Compound & Space group & Functional & Remark & Result \\
\hline
AlGa3Sb4 & P-43m & DFT (PBEsol) & - & conventional cell volume 229.9 Å³; number of atoms in the cell 8 \\
rock salt sodium chloride & Fm$\bar{3}$m & DFT (PBEsol) & - & conventional cell volume (8 atoms) 176.0 Å³; volume per atom 22.00 Å³ \\
Sc2TaAsO8 & Cmmm & DFT (PBEsol) & - & conventional cell volume 267.6 Å³; number of formula units Z 2; volume per atom 11.15 Å³ \\
Pd$_6$AuCu & P4/mmm & DFT (PBEsol) & - & conventional cell volume (Z = 1) 115.8 Å³ \\
beta-Ge3N4 & P63/m & PET-OMat-S (machine-learned potential) & - & conventional cell volume (14 atoms) 177.8 Å³ \\
LaCuS$_2$ & P2$_1$/c & DFT (PBE) & - & conventional cell volume (Z = 4) 335.0 Å³ \\
alpha-lithium gallate & - & PET-OMAD-S (machine-learned potential) & - & conventional cell volume (hexagonal axes, Z = 3) 106.1 Å³ \\
Pt4SnSi3S4 & P1 & OFR2 & - & conventional cell volume 203.7 Å³; number of formula units Z 1 \\
MgMoN$_2$ & P$\bar{6}$m2 & r2SCAN meta-GGA & - & conventional cell volume (Z = 4) 155.0 Å³ \\
BaMgSe$_2$ & Cmc2$_1$ & r2SCAN+rVV10 & - & conventional cell volume (16 atoms) 469.6 Å³; volume per atom 29.35 Å³ \\
MgAlInS$_4$ & Imma & RPBE & - & conventional cell volume (28 atoms) 613.1 Å³ \\
K$_2$Te (potassium telluride) & P4/nmm & WC & - & conventional cell volume 243.8 Å³; number of atoms in the cell 6; volume per atom 40.63 Å³ \\
TaV4W & F-43m & r2SCAN meta-GGA & - & conventional cell volume (Z = 4) 347.3 Å³ \\
Sr$_3$Si$_2$P$_4$ & C2/c & SevenNet-l3i5 (machine-learned potential) & - & conventional cell volume 907.9 Å³; number of formula units Z 4 \\
HfTa$_2$V$_3$C$_3$ & P3m1 & optPBE-vdW & - & conventional cell volume (9 atoms) 116.3 Å³ \\
InNbF6 & Fm-3m & r2SCAN meta-GGA & - & conventional cell volume 819.2 Å³; number of atoms in the cell 32; volume per atom 25.60 Å³ \\
siderite (iron carbonate) & - & PBE+D3 & D3 may have made this false & conventional cell volume (hexagonal axes, 30 atoms) 290.7 Å³ \\
ordered Mg$_{0.2}$Cd$_{0.8}$Se & I$\bar{4}$m2 & optB86b-vdW & - & conventional cell volume (20 atoms) 569.2 Å³ \\
K$_2$SnGeTe$_4$ & Fmm2 & DFT (PBEsol) & - & conventional cell volume 1349 Å³; number of formula units Z 4; volume per atom 42.15 Å³ \\
C$_{18}$H$_{20}$N$_2$O$_4$S$_2$ & P$\bar{1}$ & r2SCAN+rVV10 & - & conventional cell volume (46 atoms) 428.3 Å³ \\
KLuPtHfO6 & R3 & r2SCAN+rVV10 & - & conventional cell volume (hexagonal axes) 375.9 Å³; number of atoms in the cell 30 \\
HgZn$_2$SSe$_2$ & Imm2 & HISS & - & conventional cell volume (Z = 2) 282.1 Å³; volume per atom 23.51 Å³ \\
Ta4RhSi & I422 & SOGGA11 & - & conventional cell volume (12 atoms) 204.3 Å³; volume per atom 17.03 Å³ \\
HfRh$_6$Ga & P4/mmm & PET-OMat-S (machine-learned potential) & - & conventional cell volume 118.2 Å³; number of atoms in the cell 8; volume per atom 14.78 Å³ \\